DFT results

| Formula | Symmetry | Case | Theory | Remark | Lowest zone-centre optic mode frequency (negative when imaginary) [cm⁻¹] |
|---|---|---|---|---|---|
| HfSeH2 | R3m | ε_biax = -2.25% in the (0001) plane | vdW-DF3-opt1 | - | 175.0 |
| Hf3TaP | Pm-3m | - | MACE-MPA-0 (machine-learned potential) | - | -75.79 |
| Sn2AuInNi2 | P-4m2 | in the unit cell of Cu2InAuSn2 | r2SCAN | - | 60.79 |
| GaIrMg | I4mm | - | HSE06 | doubtful: differences from other cells or methods may come from unequal k-meshes, smearings or other settings | 172.5 |
| NbTaZr2O8F2 | P2 | - | PBEsol | - | 91.36 |
| Na2SnSTe2 | P3m1 | - | r2SCAN | - | 40.57 |
| SiTe | Cmc21 | ε_biax = -3% in the (010) plane | HSE06+D3(BJ) | - | 62.84 |
| P2S3 | P21/c | - | PET-OMat-S+D3(BJ) (machine-learned potential) | - | 26.20 |
| ErIrSi3 | I4mm | - | PET-OMat-S (machine-learned potential) | - | 89.15 |
| beta-AgMgSb | - | - | PET-MAD-S 1.6 (machine-learned potential) | - | 47.53 |
| RhZr2Mg | P4mm | at 6 GPa | HSE06 | - | 137.6 |
| CdIr2Ba | R-3m | - | HSE06 | - | 37.33 |
| Ga2Ag2La | I4/mmm | - | r2SCAN | doubtful | 52.09 |
| PdVS2 | P-6m2 | - | PET-OMat-S (machine-learned potential) | - | 96.73 |
| Al3PAsSb | Cm | +2.25% shear strain between [010] and [001] | PBEsol | - | 46.34 |
| C16H6S6 | C2/c | at 1.5 GPa | rVV10 | - | 38.75 |